Q: What does Boltzmann equation in the hybrid HSE06 give for MoO2 [Fm-3m] (temperature: 300) (remark: without scattering by spins)?
A: The mean phonon thermal conductivity at 300 K from Boltzmann transport with the HSE06 hybrid functional is 39.88 W m-1 K-1, the smallest principal value of the HSE06 BTE lattice thermal conductivity tensor at 300 K is 39.88 W m-1 K-1 and the HSE06 Boltzmann-transport lattice thermal conductivity anisotropy (highest/lowest direction) at 300 K is 1.00.

Q: What does r2SCAN give for Ge2InPd7 [I4/mmm]?
A: The Pd 4d electron count per atom (filled states) is 9.3, the EF-referenced center of mass of the occupied Pd 4d partial DOS is -3.20 eV, the In 5s electron count per atom (filled states) is 1.1, the EF-referenced center of mass of the occupied In 5s partial DOS is -6.14 eV, the In 5p electron count per atom (filled states) is 2.0 and the EF-referenced center of mass of the occupied In 5p partial DOS is -3.67 eV.